Simulation summary

According to r²SCAN, KSn2 (space group P63/mmc) has a unit cell volume of 373.4 Å³ and a number of atoms in the cell of 12. According to PBEsol, LaLi2Au3 (space group P4/mmm) has a unit cell volume (6 atoms) of 109.2 Å³.